First-principles data

compound  symmetry  functional  result  measured
Y3MoO6  R-3  HSE06  elastic constant C33 198.0 GPa; elastic constant C44 61.20 GPa; max. atomic spin moment ms 2.010 Bohr magnetons; Poisson's ratio (Voigt–Reuss–Hill average) 0.331  -
La3AuZn2  P4/mmm  PBEsol  elastic constant C33 75.57 GPa; elastic constant C44 31.90 GPa; isotropically averaged Drude plasma energy 4.314 eV; in-plane Drude plasma frequency 4.549 eV; intraband plasma frequency ωp (E ∥ c) 3.800 eV; orientation-averaged ρλ product 13.01 10⁻¹⁶ Ω m²  -
RhAg3Cu4  I4/mmm  PBEsol  elastic constant C33 159.9 GPa; elastic constant C44 96.82 GPa; Poisson's ratio (Voigt–Reuss–Hill average) 0.377; longitudinal sound velocity vl (polycrystalline) 4.513 km s⁻¹; polycrystalline transverse sound velocity 2.005 km s⁻¹; Debye temperature from elastic constants 282.1 K  -
cristobalite-type BPO4  I-4  PBEsol  elastic constant C33 158.8 GPa; elastic constant C44 61.17 GPa; Poisson's ratio (Voigt–Reuss–Hill average) 0.109; longitudinal sound velocity vl (polycrystalline) 7.028 km s⁻¹; polycrystalline transverse sound velocity 4.655 km s⁻¹; Debye temperature from elastic constants 688.3 K  -
V6O13  C2/m  r2SCANh  elastic constant C33 280 GPa; elastic constant C44 64.4 GPa; elastic constant C66 56.2 GPa  -
CeVO4  I41/amd  vdW-DF3-opt2  elastic constant C33 288 GPa; elastic constant C44 39.5 GPa; elastic constant C66 10.7 GPa  -
Ta3W2Cu  P4/mmm  HSE06  elastic constant C33 310.6 GPa; elastic constant C44 40.07 GPa; Poisson's ratio (Voigt–Reuss–Hill average) 0.388; longitudinal sound velocity vl (polycrystalline) 4.200 km s⁻¹; polycrystalline transverse sound velocity 1.794 km s⁻¹; Debye temperature from elastic constants 238.0 K  -
CaAl2Si2O8  P-3  PBEsol  elastic constant C33 158.8 GPa; elastic constant C44 35.74 GPa; Poisson's ratio (Voigt–Reuss–Hill average) 0.303; longitudinal sound velocity vl (polycrystalline) 7.664 km s⁻¹; polycrystalline transverse sound velocity 4.072 km s⁻¹; Debye temperature from elastic constants 578.8 K  CaAl2Si2O8 (Ca-feldspar, P-1): longitudinal speed of sound 7.05 km/s; CaAl2Si2O8 (P-1): Debye temperature 546 K (298 K, from elastic constants); CaAl2Si2O8 (anorthite, P-1): Poisson's ratio 0.29 (298 K, average over crystal directions), transverse speed of sound 3.93 km/s (polycrystal, 298 K, hot-isostatic-pressed, ambient pressure, ultrasonic interferometry)